Calculated properties

formula  space group  functional  energy relative to the R3̄ ordering with 25% unlike pairs [meV atom⁻¹]
zinc metatitanate  R32, No. 155  DFT-PBEsol  49.00